Calculated properties

r2SCAN + SOC gives cubic K2Pb2O3 (I2_13) a r2SCAN Eg w/ SOC of 1.40 eV.
r2SCAN + SOC predicts that triclinic KTaSiS5 (P-1) has a r2SCAN Eg w/ SOC of 1.16 eV.
r2SCAN + SOC predicts that tetragonal KAgSe (P4/nmm) has a r2SCAN Eg w/ SOC of 0.90 eV.
r2SCAN + SOC predicts that monoclinic CaSiO3 (calcium metasilicate) (P2_1/c) has a r2SCAN Eg w/ SOC of 5.71 eV.
r2SCAN + SOC predicts that monoclinic C4H8N2O6U (C2/c) has a r2SCAN Eg w/ SOC of 1.46 eV.
r2SCAN + SOC predicts that RbPb2F5 (Immm) has a r2SCAN Eg w/ SOC of 4.07 eV.
r2SCAN + SOC gives monoclinic BaTiNb2O8 (C2/m) a r2SCAN Eg w/ SOC of 3.38 eV.